Q: What does GGA-PBEsol give for wurtzite HgS (11-20) (10.4-Å-thick slab) (remark: doubtful: the cells may differ in a second way, such as a distortion that only some of them made, so their differences needn't come from the stated change)?
A: The E_vac − E_CBM is 4.30 eV.

Task: estimate the PBE0@PBE result for the (110) surface of zinc-blende SiGe [F-43m] (7.9 Å film, hydrogen-capped).
Answer: E_vac − E_CBM 2.76 eV

Q: What does GGA-PBEsol give for AlBN2 (11-20) [#160] (4.3-Å-thick slab)?
A: The E_vac − E_CBM is 3.83 eV.

Task: estimate the GGA-PBEsol result for a sheet of AgBiCl4 (+4% uniaxial strain along a shortest lattice vector).
Answer: E_vac − E_CBM 4.87 eV

Measurements on LiNbO3 (R3c) find a surface electron affinity of 1.5 eV.
Task: estimate the AM05 result for the (11-20) surface of ferroelectric LiNbO3 [R3c] (10.3 Å film).
Answer: E_vac − E_CBM 3.66 eV

Q: What does GGA-PBEsol give for Be2CdZnTe3Se (0 1 0) [#8] (8.2-Å-thick slab)?
A: The E_vac − E_CBM is 3.42 eV.

Task: estimate the revPBE result for a 2D sheet of WS2 (double layer, interlayer rotation 180°, S at the W top site).
Answer: E_vac − E_CBM 3.79 eV

Task: estimate the GGA-PBE result for Rb2CdCl4 (1 0 0) [#139] (5.2-Å-thick slab).
Answer: E_vac − E_CBM 2.79 eV

Experimentally, BeO (P63mc) has a surface electron affinity of 1.5 eV.
Task: estimate the r²SCAN result for the (110) surface of BeO [P42/mnm] (8.2 Å film) (remark: doubtful: the cell's symmetry or starting geometry may have kept it from a lower structure).
Answer: E_vac − E_CBM 2.87 eV

Q: What does HSE06@PBE give for Na5Cl3I2 (1 0 0) [#12] (12.3-Å-thick slab)?
A: The E_vac − E_CBM is 2.71 eV.

Task: estimate the HSEsol result for CuPt-ordered InGaSb2 (11-20) [#160] (4.5-Å-thick slab).
Answer: E_vac − E_CBM 3.72 eV

Q: What does LDA give for wurtzite HgSe (11-20) [#186] (4.3-Å-thick slab)?
A: The E_vac − E_CBM is 4.06 eV.

Task: estimate the GGA-PBE result for GeSiO4 (0 0 1) [#14] (4.7-Å-thick slab).
Answer: E_vac − E_CBM 3.98 eV

Task: estimate the HSE result for cubic Rb2SnBr6 (1 1 1) (6.4-Å-thick slab).
Answer: E_vac − E_CBM 4.53 eV

Task: estimate the HSE06@PBE result for SrAlGeH (11-20) [#156] (8.5-Å-thick slab).
Answer: E_vac − E_CBM 3.20 eV

Task: estimate the GGA-PBEsol result for ZnInAlO4 (11-20) [#160] (4.9-Å-thick slab).
Answer: E_vac − E_CBM 4.42 eV

Task: estimate the GGA-PBEsol result for Bi3SbSe3Te3 (0 1 0) [#8] (8.5-Å-thick slab).
Answer: E_vac − E_CBM 4.10 eV

Task: estimate the GGA-PBE result for AlTaO4 (0 0 1) [#12] (18.6-Å-thick slab).
Answer: E_vac − E_CBM 2.97 eV

Q: What does HSE06@PBE give for Ga3P2As (11-20) [#156] (7.8-Å-thick slab)?
A: The E_vac − E_CBM is 3.86 eV.

Q: What does MS2 give for CsRbSiBrI5 (0 1 0) [#44] (11.9-Å-thick slab)?
A: The E_vac − E_CBM is 4.97 eV.

Q: What does PBE+D3 give for a sheet of monoclinic GaTe [C2/m] (2 layers)?
A: The E_vac − E_CBM is 3.64 eV.

Task: estimate the PBE+D3(BJ) result for a 2D sheet of MoSeTe [#160] (3L) (remark: doubtful).
Answer: E_vac − E_CBM 5.04 eV

Task: estimate the HSE06@PBE result for a 2D sheet of BiTeCl [#186] (2L) (remark: doubtful).
Answer: E_vac − E_CBM 5.48 eV

Q: What does HSE06@PBE give for a sheet of SnBrI (on the lattice of PbBrI) (remark: doubtful)?
A: The E_vac − E_CBM is 3.92 eV.